Computed values

## NbRuSi (space group I4mm)
optB88-vdW results
unit cell volume (Z = 2): 88.61 Å³

## CoRu2Cu (space group P-6m2)
DFT-PBE results
unit cell volume (4 atoms): 51.13 Å³

## VPd (space group P4/mmm)
DFT-r2SCAN results
unit cell volume (Z = 1): 27.83 Å³
volume per atom: 13.92 Å³

## ilmenite CdTiO3 (space group R-3)
optB88-vdW results
unit cell volume (hexagonal axes, Z = 6): 364.1 Å³

## KAlNb2O6 (space group P4/mmm)
MACE-MPA-0 (machine-learned potential) results
unit cell volume (10 atoms): 133.4 Å³

## W3SeS4Te (space group Cm)
GFN1-xTB (tight binding) results
remark: doubtful: it relaxed to a cell whose proportions differ from the given one's by over 8%
unit cell volume (Z = 2): 318.5 Å³
volume per atom: 17.70 Å³

## HgZn2STe2 (space group P3m1)
PET-OMat-S (machine-learned potential) results
unit cell volume (6 atoms): 171.8 Å³

## CrW3C2N2 (space group P3m1)
r2SCAN+rVV10 results
unit cell volume (Z = 1): 77.62 Å³
volume per atom: 9.703 Å³

## CrB (space group Cmcm)
DFT-r2SCAN results
unit cell volume: 66.16 Å³
number of atoms in the cell: 8

## Sr2La4P3O2 (space group I4/mmm)
r2SCAN+rVV10 results
unit cell volume: 548.2 Å³
number of atoms in the cell: 22

## C12H32Au2Cl8N2O6 (space group P-1)
r2SCAN+rVV10 results
unit cell volume (62 atoms): 663.4 Å³

## ZnHgTe2 (space group P3m1)
DFT-r2SCAN results
unit cell volume: 127.3 Å³
number of atoms in the cell: 4
volume per atom: 31.83 Å³

## C12H9InO6 (space group Pmc21)
r2SCAN+rVV10 results
unit cell volume (Z = 2): 533.1 Å³

## TlVF4 (space group P2_1/m)
r2SCAN+U results
unit cell volume: 191.8 Å³
number of atoms in the cell: 12

## HfIr2In (space group P4/mmm)
rMS-RPBEl results
unit cell volume: 67.04 Å³
number of formula units Z: 1

## Li2Ti2O3 (space group R-3m)
DFT-r2SCAN results
unit cell volume (hexagonal axes, 21 atoms): 182.7 Å³

## Cu2SiTe3 (space group Cm)
DFT-r2SCAN results
unit cell volume (12 atoms): 312.4 Å³

## Co2FeGa (space group Fm-3m)
AM05 results
unit cell volume: 178.4 Å³
number of formula units Z: 4

## IrCu2 (space group I4/mmm)
DFT-PBEsol results
unit cell volume: 74.57 Å³
number of formula units Z: 2

## KBaScMoO6 (space group P4_2/mmc)
DFT-r2SCAN results
unit cell volume: 265.2 Å³
number of formula units Z: 2

## UWSi (space group Pnma)
DFT-r2SCAN results
unit cell volume: 209.6 Å³
number of formula units Z: 4

## FeRuF6 (space group R-3)
r2SCAN+U results
unit cell volume (hexagonal axes): 298.1 Å³
number of formula units Z: 3

## CaRh2Ga2 (space group I4/mmm)
DFT-r2SCAN results
unit cell volume: 181.2 Å³
number of formula units Z: 2

## PbCuTe2 (space group P4/mmm)
DFT-r2SCAN results
unit cell volume (Z = 1): 112.5 Å³